Sr2Pt5B4 (space group C2/m) by r²SCAN → conventional cell volume 340.3 Å³, number of atoms in the cell 22
Li10Ca2O7 (space group P-3m1) by r²SCAN → unit-cell volume 175.9 Å³, number of atoms in the cell 19, volume per atom 9.260 Å³
ThNiGe3 (space group P2/m) by r²SCAN → cell volume (Z = 2) 189.1 Å³
RuNiSi (space group F-43m) by r²SCAN → unit cell volume (Z = 4) 163.8 Å³
β-strontium carbodiimide (space group R-3m) by r²SCAN → unit cell volume (hexagonal axes) 206.3 Å³, number of formula units Z 3, volume per atom 17.19 Å³
LiVN2 (space group I-42d) by HSE → cell volume V (16 atoms) 178.2 Å³
PrAl2Si2 (space group P-3m1) by GGA-PBE → unit cell volume 107.2 Å³, number of atoms in the cell 5, volume per atom 21.45 Å³
W3MoSe4Te4 (space group Cm) by r2SCAN+D3(BJ) → cell volume V 558.2 Å³, number of formula units Z 2, volume per atom 23.26 Å³
In5AlO4 (space group P4/nmm) by r²SCAN → volume of the unit cell 360.8 Å³, number of formula units Z 2
ErLuNi2Ga4 (space group Amm2) by GGA-PBEsol → unit-cell volume 260.3 Å³, number of atoms in the cell 16
RbNa2MnO4 (space group I-4) by HSE → unit cell volume (Z = 2) 273.3 Å³
Ba2CaAl (space group P4/mmm) by r2SCAN+SOC → conventional cell volume (4 atoms) 179.1 Å³